DFT results

crystal, symmetry, method, cell volume V [Å³], number of formula units Z
LuNa3O8P2, "Pnnm, #58", r2SCAN0, 334.3, 2